{"compound": "NaN3", "space_group": "R-3m", "method": "GGA-PBEsol", "lowest zone-center optical phonon frequency (negative if imaginary) [1/cm]": 123.9, "relative permittivity ε_r (electronic contribution, averaged over directions)": 2.350, "mean long-wavelength refractive index": 1.533, "optical birefringence (extraordinary minus ordinary)": 0.430, "measured": "electronic permittivity 2.2, refractive index 1.52 (along c), size of the birefringence 0.36 (at 589 nm)"}
{"compound": "GaAlS3", "space_group": "R-3m", "method": "r2SCAN+D4", "cell volume per atom [Å³ per atom]": 19.9}
{"compound": "Mg3P2", "space_group": "P-3m1", "method": "AM05", "calculated lowest direct bandgap [eV]": 1.747, "measured": "Mg3P2 (Ia-3): band gap 1.6 eV (approximate value)"}
{"compound": "Tc3IrSi4", "space_group": "R3", "method": "r²SCAN", "ΔH_f [eV per atom]": -0.57}
{"compound": "Sn4Sb3As", "space_group": "Pm-3m", "method": "AM05", "remark": "doubtful: it includes the strain energy of another functional's geometry", "ΔH_f [eV per atom]": -0.01}
{"compound": "YGa₂", "space_group": "P6/mmm, no. 191", "system": "(112̄0)-plane biaxial strain: -0.75%", "method": "optB86b-vdW", "mean magnitude of the group velocity on the Fermi surface [10⁵ m/s]": 6.339}
{"compound": "Mn₃Co₂NiP₃", "space_group": "Amm2, no. 38", "method": "GGA-PBE", "magnetization M [Bohr magnetons per atom]": 0.94}
{"compound": "Heusler LiNi₂Ge", "space_group": "Fm3̄m, no. 225", "method": "r²SCAN", "theoretical density [g/cm^3]": 7.38, "energy above the convex hull of competing phases [meV atom⁻¹]": 6, "cohesive energy of the solid [eV per atom]": 4.01, "D(E_F) [per eV per atom]": 0.59}